Formula  Symmetry  Method  Result
LiTiTe2  P-3m1  r²SCAN  unit-cell volume 95.65 Å³; number of formula units Z 1
Ba5Hf2N6  P-1  r²SCAN  unit-cell volume 560.6 Å³; number of atoms in the cell 26; volume per atom 21.56 Å³
BaMn2Pb2  I4/mmm  PBEsol  unit-cell volume (Z = 2) 260.9 Å³
HgZn2Te3  I-4m2  r²SCAN  unit-cell volume (Z = 2) 368.8 Å³